Computed values

r²SCAN+U gives Zn2FeP2O8 (P-1, No. 2) a cell volume of 157.3 Å³ and a number of atoms in the cell of 13.
r²SCAN gives C15 Pt2Ca a cell volume of 449.4 Å³ and a number of formula units Z of 8.
r²SCAN+rVV10 predicts that YRbCs2Cl6 (Pmmn, No. 59) has a cell volume of 740.8 Å³ and a number of formula units Z of 2.
r²SCAN gives RhNiP6 (C2/m, No. 12) a cell volume (Z = 4) of 497.6 Å³.
GFN1-xTB (tight binding) predicts that SiSn (R3m, No. 160) has a cell volume (hexagonal axes) of 823.6 Å³, a number of formula units Z of 15 and a volume per atom of 27.45 Å³.
DFT-LDA predicts that Ge9Si (Cm) has a cell volume of 440.3 Å³ and a number of formula units Z of 2.
PBEsol+D3(BJ) gives CuPt-ordered Ga2PAs (R3m, No. 160) a cell volume (hexagonal axes) of 254.5 Å³ and a number of formula units Z of 3.
GGA-PBEsol predicts that CdSbP (C2, No. 5) has a cell volume of 308.7 Å³ and a number of atoms in the cell of 12.
r²SCAN predicts that Hf2Te (C2/m, No. 12) has a cell volume of 577.5 Å³ and a number of atoms in the cell of 24.
MACE-MPA-0+D3(BJ) (machine-learned potential) gives SnTiCaSrO6 (Pmmm, No. 47) a cell volume of 125.6 Å³ and a number of atoms in the cell of 10.
GGA-PBEsol gives Zn2Ba3P4 (C2/m, No. 12) a cell volume (Z = 2) of 446.4 Å³.
BEEF-vdW gives Na2CO3 (P63/mmc) a cell volume (12 atoms) of 153.0 Å³.
HSEsol predicts that rhombohedral tetracesium lead hexabromide has a cell volume (hexagonal axes) of 2765 Å³, a number of atoms in the cell of 66 and a volume per atom of 41.89 Å³.
PET-OMat-S (machine-learned potential) predicts that Mg5Cd3Se4Te4 (R3m, No. 160) has a cell volume (hexagonal axes) of 1511 Å³ and a number of atoms in the cell of 48.
r²SCAN predicts that GaY5S4 (I4/m, No. 87) has a cell volume of 443.0 Å³, a number of formula units Z of 2 and a volume per atom of 22.15 Å³.
AM05 predicts that Ge3Si2C (P3m1) has a cell volume (6 atoms) of 110.4 Å³.
GGA-PBEsol predicts that GaTa4C2 (Cmcm, No. 63) has a cell volume of 378.0 Å³, a number of atoms in the cell of 28 and a volume per atom of 13.50 Å³.
r²SCAN gives ScSbO4 (Cmmm, No. 65) a cell volume (12 atoms) of 142.9 Å³.
r²SCAN predicts that PbSn3Pd8 (Pm, No. 6) has a cell volume (Z = 1) of 206.4 Å³.
rev-vdW-DF2 gives C10H16N4O4 (P21/c, No. 14) a cell volume of 635.4 Å³ and a number of formula units Z of 2.
Stillinger-Weber (force field) gives HgCd2S3 (Cmc21, No. 36) a cell volume of 598.4 Å³ and a number of formula units Z of 4.
GGA-PBE predicts that Hg2Cd3SeTe4 (I-4m2, No. 119) has a cell volume of 703.2 Å³ and a number of formula units Z of 2.
GGA-PBEsol gives TiTa3CN3 (Pm, No. 6) a cell volume of 84.33 Å³ and a number of atoms in the cell of 8.
PET-OMat-S (machine-learned potential) gives Ga2ZnV (I-4m2, No. 119) a cell volume (Z = 2) of 118.0 Å³.